DFT results

CdI2-type titanium dichloride by r2SCAN+U+rVV10 => average phonon frequency of the Ti atoms 195 cm-1, average phonon frequency of the Cl atoms 190 cm-1
Ba<sub>3</sub>Mg<sub>2</sub>Cu<sub>2</sub>P<sub>4</sub> (P-3m1), p-type transport by HSE06+SOC => Seebeck coefficient (1e+18 cm⁻³ doping, 900 K) 260 uV/K, Seebeck coefficient (1e+19 cm⁻³ doping, 900 K) 363 uV/K, Seebeck coefficient (1e+20 cm⁻³ doping, 900 K) 184 uV/K, Seebeck coefficient (1e+21 cm⁻³ doping, 900 K) 67 uV/K
HgC12N6H8Br2 (P-1) by r2SCAN and r2SCAN+rVV10 => optical permittivity ε<sub>opt</sub> 3.57, ionic permittivity 1.55, refractive index (RI) 1.89, optical birefringence 0.410, sub-gap reflectivity R 0.095, electronic polarizability 38.8 Å³ per formula unit
ZrTiAs<sub>2</sub> (P-3m1) by HSE06 => average volume per atom 19 Å3/atom
CaPtSi<sub>2</sub> (Cmcm) by r2SCAN => ε<sub>2</sub> at 3 eV excluding the intraband (Drude) term 11, ε<sub>2</sub> at 5 eV excluding the intraband (Drude) term 6.8
Ca<sub>3</sub>Ag<sub>2</sub>Ga<sub>7</sub> (R-3m) by r2SCAN => absorption cross section per particle volume (C<sub>abs</sub>/V) for a small sphere immersed in water, 400 to 700 nm 16 μm²/μm³, absorption cross section per particle volume (C<sub>abs</sub>/V) for a small sphere immersed in water, 700 to 1350 nm 3.7 μm²/μm³
Hf<sub>6</sub>Zr<sub>3</sub>N (R-3m) by r2SCAN+rVV10 => mass density 10.94 g/cm^3, decomposition energy (negative if stable) 25 meV per atom, E<sub>coh</sub> per atom 6.71 eV atom⁻¹, density of states at the Fermi level 0.59 per eV per atom
fergusonite yttrium niobate, Mg<sub>Y</sub>, in the growth environment that most promotes this defect by r2SCAN with HSE06 band edges => formation energy (charge -1, Fermi level at VBM) 3.39 eV